Simulation summary

| compound | space group | system | method | result |
|---|---|---|---|---|
| Cu3TiS4 | P-43m | - | r2SCAN | volume 20 Å³ per atom |
| V2MoSiO6 | P1 | at 300 K | r2SCAN+U | lattice thermal conductivity (a) 12 W/(m K); lattice thermal conductivity (b) 12 W/(m K); lattice thermal conductivity (c) 15 W/(m K) |
| MgZnS2 | Pna2_1 | - | HSE06 | electronic permittivity 4.34; refractive index 2.08; birefringence 0.023; reflectance below the gap 0.124; electronic polarisability 10.6 Å³ per formula unit |
| Pt2Au2IrO5 | Pmn2_1 | ISPIN = 1 | r2SCAN | formation energy -0.5 eV per atom |
| Mg2GeSiN4 | Pmn2_1 | - | r2SCAN with HSE06 band edges | p type limit above valence band 0.95 eV; n type limit below conduction band 1.05 eV |
| Pd2NbGa | P4/mmm | - | r2SCAN | calculated band gap 0.0 eV |
| Zn3BeTe4 | P-43m | Zn antisite on the Te site (ZnTe), defect formation energy minimized over growth conditions | r2SCAN+rVV10 with HSE06 band edges | formation energy with Fermi level in mid gap 3.03 eV |
| La2ZrS5 | Pnma | - | rev-vdW-DF2 | formation energy -2.1 eV per atom |